DFT results

When orthorhombic Ba2FeMoO6 (barium iron molybdate) [No. 71] is calculated with r2SCAN+U, the energy above hull is 0.0 meV/atom and the density is 6.44 g/cm³.
When NaEuTiNbO6F [Imma] is calculated with r2SCAN, the energy above hull is 22 meV/atom, the cohesive energy is 6.08 eV/atom and the density is 5.28 g/cm³.
When trigonal YMnCrO6 [No. 163] is calculated with r2SCAN+U, the energy above hull is 91 meV/atom and the density is 4.79 g/cm³.
We ran r2SCAN+U on orthorhombic Ga2CrPuO8 [No. 65] and found that its energy above hull is 137 meV/atom and its density is 7.22 g/cm³.
We ran r2SCAN on orthorhombic Rb2OsF8 [No. 44] and found that its energy above hull is 2 meV/atom, its cohesive energy is 3.86 eV/atom, its density is 4.60 g/cm³ and its formation energy with spin-orbit coupling is -2.353 eV/atom.
When HgCo(SeCN)4 [I-4] is calculated with r2SCAN, the energy above hull is 357 meV/atom, the cohesive energy is 4.39 eV/atom, the density is 3.65 g/cm³ and the formation energy with spin-orbit coupling is 0.242 eV/atom.
When cubic NaNpF6 [No. 225] is calculated with r2SCAN+U, the energy above hull is 0.0 meV/atom and the density is 3.79 g/cm³.
We ran r2SCAN+U on orthorhombic CmTiO3 [No. 62] and found that its energy above hull is 0.0 meV/atom, its density is 9.37 g/cm³, its net moment is 6 μB per formula unit and its formation energy with spin-orbit coupling is -3.443 eV/atom.
When monoclinic Lu(IO3)F2 [No. 5] is calculated with r2SCAN, the energy above hull is 3 meV/atom, the cohesive energy is 4.58 eV/atom, the density is 7.03 g/cm³ and the formation energy with spin-orbit coupling is -2.299 eV/atom.
We ran r2SCAN+rVV10 on Y2SnS4 [Fd-3m] and found that its energy above hull is 93 meV/atom, its cohesive energy is 5.28 eV/atom, its density is 3.71 g/cm³ and its formation energy with spin-orbit coupling is -1.786 eV/atom.
We ran r2SCAN+U+rVV10 on orthorhombic TlFeBr4 [No. 52] and found that its energy above hull is 6 meV/atom, its density is 4.91 g/cm³ and its formation energy with spin-orbit coupling is -0.741 eV/atom.
When monoclinic Ba6Rh2P [No. 12] is calculated with r2SCAN+rVV10, the energy above hull is 31 meV/atom, the cohesive energy is 3.64 eV/atom and the density is 5.42 g/cm³.
When rhombohedral Sr6La2Al5Ta3O24 [No. 166] is calculated with r2SCAN, the energy above hull is 9 meV/atom, the cohesive energy is 6.64 eV/atom, the density is 6.69 g/cm³ and the formation energy with spin-orbit coupling is -3.423 eV/atom.
When orthorhombic CaMgSb2 [No. 62] is calculated with r2SCAN+rVV10, the energy above hull is 43 meV/atom, the cohesive energy is 3.19 eV/atom, the density is 4.64 g/cm³ and the formation energy with spin-orbit coupling is -0.781 eV/atom.
We ran r2SCAN on MgSiTeO6 [P-31c] and found that its energy above hull is 49 meV/atom, its cohesive energy is 5.00 eV/atom, its density is 4.97 g/cm³ and its formation energy with spin-orbit coupling is -2.133 eV/atom.
When triclinic NH4Mg(HSO4)(SO4)·2H2O [No. 2] is calculated with r2SCAN+rVV10, the energy above hull is 0.0 meV/atom, the cohesive energy is 4.07 eV/atom and the density is 2.18 g/cm³.
When monoclinic Cs3TbBi2Te6 [No. 12] is calculated with r2SCAN+rVV10 (remark: 4f levels left out), the energy above hull is 4 meV/atom, the density is 6.02 g/cm³ and the formation energy with spin-orbit coupling is -1.005 eV/atom.
We ran r2SCAN+rVV10 on monoclinic AlTe2 [No. 12] and found that its energy above hull is 99 meV/atom, its cohesive energy is 3.26 eV/atom, its density is 5.12 g/cm³ and its formation energy with spin-orbit coupling is -0.338 eV/atom.
We ran r2SCAN+rVV10 on monoclinic K3Pb2NbS6 [No. 12] and found that its energy above hull is 42 meV/atom, its cohesive energy is 4.00 eV/atom, its density is 4.43 g/cm³ and its formation energy with spin-orbit coupling is -1.110 eV/atom.
When monoclinic MgCoGe2O6 [No. 14] is calculated with r2SCAN+U, the energy above hull is 17 meV/atom and the density is 4.73 g/cm³.
When monoclinic AgNiCoF6 [No. 15] is calculated with r2SCAN+U, the energy above hull is 35 meV/atom and the density is 4.73 g/cm³.
We ran r2SCAN on Li3Ce2US6 [C2/m] and found that its energy above hull is 44 meV/atom, its cohesive energy is 4.93 eV/atom, its density is 4.54 g/cm³ and its formation energy with spin-orbit coupling is -1.915 eV/atom.
We ran r2SCAN+rVV10 on rhombohedral Ca2SI2 [No. 166] and found that its energy above hull is 37 meV/atom, its cohesive energy is 4.15 eV/atom, its density is 3.78 g/cm³ and its formation energy with spin-orbit coupling is -2.055 eV/atom.
When monoclinic Pb2HgS3 [No. 12] is calculated with r2SCAN+rVV10, the energy above hull is 50 meV/atom, the cohesive energy is 3.17 eV/atom, the density is 7.84 g/cm³ and the formation energy with spin-orbit coupling is -0.400 eV/atom.
We ran r2SCAN+rVV10 on monoclinic RbCdInI4 [No. 11] and found that its energy above hull is 37 meV/atom, its cohesive energy is 2.44 eV/atom, its density is 4.64 g/cm³ and its formation energy with spin-orbit coupling is -0.903 eV/atom.
When tetragonal Mg30ZnCrO32 [No. 123] is calculated with r2SCAN+U, the energy above hull is 27 meV/atom and the density is 3.77 g/cm³.
We ran r2SCAN on orthorhombic RbSO3F [No. 62] and found that its energy above hull is 0.0 meV/atom, its cohesive energy is 4.17 eV/atom and its density is 3.04 g/cm³.
When rhombohedral CsK2SbF6 [No. 146] is calculated with r2SCAN, the energy above hull is 52 meV/atom, the cohesive energy is 3.82 eV/atom, the density is 3.63 g/cm³ and the formation energy with spin-orbit coupling is -2.795 eV/atom.
When rhombohedral AuRhSe2 [No. 166] is calculated with r2SCAN, the energy above hull is 15 meV/atom, the cohesive energy is 3.85 eV/atom, the density is 8.65 g/cm³ and the formation energy with spin-orbit coupling is -0.359 eV/atom.
When LaAcI5 [P21/m] is calculated with r2SCAN+rVV10, the energy above hull is 26 meV/atom, the cohesive energy is 3.93 eV/atom, the density is 5.71 g/cm³ and the formation energy with spin-orbit coupling is -1.719 eV/atom.
We ran r2SCAN+rVV10 on orthorhombic CsTiCl5 [No. 44] and found that its energy above hull is 103 meV/atom, its cohesive energy is 3.76 eV/atom and its density is 2.31 g/cm³.
We ran r2SCAN+rVV10 on triclinic C9H8O4S [No. 2] and found that its energy above hull is 179 meV/atom, its cohesive energy is 5.06 eV/atom and its density is 1.62 g/cm³.